{"compound": "orthorhombic Ti3VSi2", "space_group": "Cmmm", "method": "SevenNet-l3i5 (machine-learned potential)", "remark": "doubtful: it relaxed to a cell whose proportions differ from the given one's by over 8%", "formation enthalpy [eV per atom]": -0.58}
{"compound": "orthorhombic Pt2CuSn", "space_group": "Pmmn", "method": "r2SCAN", "unscreened free-carrier plasma energy ħω_p [eV]": 7.18, "lowest unscreened intraband plasma energy over electric-field directions [eV]": 5.78, "energy of the lowest plasmon mode [eV]": 16.21, "LSPR quality factor −ε′/ε″ (λ = 633 nm)": 0.32, "solar absorptance of an opaque sample [%]": 36, "visible light transmittance of a 10 nm film [%]": 36}